Computed values

Ba2SrTaO6 [P21/c] by r2SCAN → elastic stiffness C44 38.8 GPa, elastic stiffness C55 35.9 GPa, elastic stiffness C66 52.7 GPa, elastic stiffness C15 -6.5 GPa, elastic stiffness C25 14.2 GPa, elastic stiffness C35 -9.0 GPa
gadolinium cobalt germanide Gd3Co2Ge4 [C2/m] by r2SCAN → elastic stiffness C44 51.9 GPa, elastic stiffness C55 49.3 GPa, elastic stiffness C66 77.1 GPa, elastic stiffness C15 11.5 GPa, elastic stiffness C25 6.7 GPa, elastic stiffness C35 -14.7 GPa
Ag2In2GeO6 [C2/m] by r2SCAN → elastic stiffness C44 5.6 GPa, elastic stiffness C55 9.5 GPa, elastic stiffness C66 70.2 GPa, elastic stiffness C15 7.8 GPa, elastic stiffness C25 7.8 GPa, elastic stiffness C35 29.9 GPa
Nb3Ir2Pt intermetallic [P4/mmm] by r2SCAN → elastic stiffness C11 451 GPa, elastic stiffness C12 142 GPa, elastic stiffness C13 184 GPa, elastic stiffness C33 461 GPa, elastic stiffness C44 140 GPa, elastic stiffness C66 45.7 GPa
HfTi2Ga intermetallic [Cmcm] by r2SCAN → elastic stiffness C11 156 GPa, elastic stiffness C12 66.0 GPa, elastic stiffness C13 126 GPa, elastic stiffness C22 238 GPa, elastic stiffness C23 76.2 GPa, elastic stiffness C33 146 GPa
SrAg2Sn2 intermetallic [I4/mmm] by r2SCAN → elastic stiffness C11 69.3 GPa, elastic stiffness C12 39.8 GPa, elastic stiffness C13 52.7 GPa, elastic stiffness C33 75.2 GPa, elastic stiffness C44 16.2 GPa, elastic stiffness C66 22.2 GPa
uranium chromium carbide UCr4C4 [I4/m] by r2SCAN → elastic stiffness C16 -14.0 GPa
nickel platinum selenide Ni2PtSe4 [P-1] by r2SCAN → elastic stiffness C44 42.7 GPa, elastic stiffness C55 37.8 GPa, elastic stiffness C66 46.6 GPa, elastic stiffness C14 -18.5 GPa, elastic stiffness C15 10.5 GPa, elastic stiffness C16 3.3 GPa
Ac3N6P2Sc [P-3m1] by r2SCAN → elastic stiffness C11 272 GPa, elastic stiffness C12 84.3 GPa, elastic stiffness C13 65.9 GPa, elastic stiffness C33 217 GPa, elastic stiffness C44 60.9 GPa, elastic stiffness C14 17.7 GPa
Cu3GeO2(PO4)2 [P21/m] by r2SCAN → elastic stiffness C46 19.0 GPa
Y2Pt2Al intermetallic [C2/c] by r2SCAN → elastic stiffness C44 34.6 GPa, elastic stiffness C55 42.6 GPa, elastic stiffness C66 58.1 GPa, elastic stiffness C15 -10.7 GPa, elastic stiffness C25 8.9 GPa, elastic stiffness C35 -9.2 GPa
Y2Ti3O9 [Pnma] by r2SCAN → elastic stiffness C11 309 GPa, elastic stiffness C12 102 GPa, elastic stiffness C13 130 GPa, elastic stiffness C22 341 GPa, elastic stiffness C23 126 GPa, elastic stiffness C33 288 GPa
Mg6Pt5Zn intermetallic [P2/m] by r2SCAN → elastic stiffness C44 62.0 GPa, elastic stiffness C55 26.2 GPa, elastic stiffness C66 69.5 GPa, elastic stiffness C15 -18.3 GPa, elastic stiffness C25 14.5 GPa, elastic stiffness C35 -1.1 GPa
potassium manganese chromium oxide K3MnCrO8 [R3m] by r2SCAN → elastic stiffness C11 48.6 GPa, elastic stiffness C12 20.6 GPa, elastic stiffness C13 19.1 GPa, elastic stiffness C33 66.0 GPa, elastic stiffness C44 16.1 GPa, elastic stiffness C14 -1.2 GPa
La2O9Si3 [C2/m] by r2SCAN → elastic stiffness C46 11.8 GPa
brezinaite (Cr3S4) by r2SCAN → elastic stiffness C46 0.8 GPa
Ca2Ni9Ga intermetallic [Cmmm] by r2SCAN → elastic stiffness C11 212 GPa, elastic stiffness C12 83.3 GPa, elastic stiffness C13 97.0 GPa, elastic stiffness C22 210 GPa, elastic stiffness C23 88.2 GPa, elastic stiffness C33 278 GPa
yttrium indium oxide Y3InO6 [R-3] by r2SCAN → elastic stiffness C11 251 GPa, elastic stiffness C12 98.8 GPa, elastic stiffness C13 120 GPa, elastic stiffness C33 200 GPa, elastic stiffness C44 59.6 GPa, elastic stiffness C14 -2.8 GPa
niobium rhodium gallium antimonide Nb2Rh2GaSb [I-42d] by r2SCAN → elastic stiffness C11 256 GPa, elastic stiffness C12 135 GPa, elastic stiffness C13 134 GPa, elastic stiffness C33 252 GPa, elastic stiffness C44 80.1 GPa, elastic stiffness C66 81.4 GPa
Ca2Pt5Ga4 [Fmmm] by r2SCAN → elastic stiffness C44 37.5 GPa, elastic stiffness C55 61.5 GPa, elastic stiffness C66 49.5 GPa
Ba3Ca4Ag4 intermetallic [Immm] by r2SCAN → elastic stiffness C44 7.0 GPa, elastic stiffness C55 9.8 GPa, elastic stiffness C66 13.9 GPa
KNiGa2(PO4)3·2H2O [C2/c] by r2SCAN+U → elastic stiffness C44 34.4 GPa, elastic stiffness C55 44.1 GPa, elastic stiffness C66 37.3 GPa, elastic stiffness C15 -20.3 GPa, elastic stiffness C25 8.9 GPa, elastic stiffness C35 -3.5 GPa
palladium tin phosphide Pd8SnP2 [C2/m] by r2SCAN → elastic stiffness C44 36.8 GPa, elastic stiffness C55 49.4 GPa, elastic stiffness C66 16.7 GPa, elastic stiffness C15 -11.0 GPa, elastic stiffness C25 -7.3 GPa, elastic stiffness C35 -9.8 GPa
C16H20Mo6N6O22Zn [P-1] by r2SCAN+rVV10 → elastic stiffness C44 26.6 GPa, elastic stiffness C55 15.6 GPa, elastic stiffness C66 17.2 GPa, elastic stiffness C14 -3.9 GPa, elastic stiffness C15 1.8 GPa, elastic stiffness C16 -7.0 GPa
ScHfAu4 intermetallic [C2/m] by r2SCAN → elastic stiffness C46 -11.9 GPa
As3NaO12Sn2 [R-3c] by r2SCAN → elastic stiffness C11 185 GPa, elastic stiffness C12 91.1 GPa, elastic stiffness C13 67.1 GPa, elastic stiffness C33 115 GPa, elastic stiffness C44 50.9 GPa, elastic stiffness C14 -4.6 GPa
YPt6Ga intermetallic [P4/mmm] by r2SCAN → elastic stiffness C11 262 GPa, elastic stiffness C12 177 GPa, elastic stiffness C13 178 GPa, elastic stiffness C33 278 GPa, elastic stiffness C44 86.9 GPa, elastic stiffness C66 74.4 GPa
Sr4PtAu3 intermetallic [Pmm2] by r2SCAN → elastic stiffness C44 24.7 GPa, elastic stiffness C55 19.6 GPa, elastic stiffness C66 27.1 GPa
calcium zinc silicide Ca3Zn3Si [C2/m] by r2SCAN → elastic stiffness C44 35.9 GPa, elastic stiffness C55 22.1 GPa, elastic stiffness C66 28.4 GPa, elastic stiffness C15 0.5 GPa, elastic stiffness C25 3.1 GPa, elastic stiffness C35 0.6 GPa
B5KO9Pb [P2_1/c] by r2SCAN → elastic stiffness C11 140 GPa, elastic stiffness C12 8.1 GPa, elastic stiffness C13 12.8 GPa, elastic stiffness C22 42.0 GPa, elastic stiffness C23 14.7 GPa, elastic stiffness C33 44.1 GPa
C2NS3Y6 [C2/m] by r2SCAN → elastic stiffness C11 244 GPa, elastic stiffness C12 49.5 GPa, elastic stiffness C13 53.3 GPa, elastic stiffness C22 224 GPa, elastic stiffness C23 78.1 GPa, elastic stiffness C33 216 GPa
MgCuAl intermetallic [Imma] by r2SCAN → elastic stiffness C44 73.1 GPa, elastic stiffness C55 72.0 GPa, elastic stiffness C66 46.6 GPa